DFT results

Q: What does r²SCAN+rVV10 give for the strontium bismuth indium selenide Sr<sub>2</sub>BiInSe<sub>5</sub> (Cmc2<sub>1</sub>)?
A: The Se 4p PDOS per atom integrated over occupied states is 4.9 and the DOS-weighted average of E − E<sub>VBM</sub> over occupied Se 4p states is -1.97 eV.

Q: What does DFT (r2SCAN) give for the erbium copper sulfide ErCuS<sub>2</sub> (Pnma)?
A: The Er 5d PDOS per atom integrated over occupied states is 1.9, the Cu 3d PDOS per atom integrated over occupied states is 9.7, the DOS-weighted average of E − E<sub>VBM</sub> over occupied Cu 3d states is -1.85 eV, the S 3p PDOS per atom integrated over occupied states is 4.8 and the DOS-weighted average of E − E<sub>VBM</sub> over occupied S 3p states is -3.31 eV.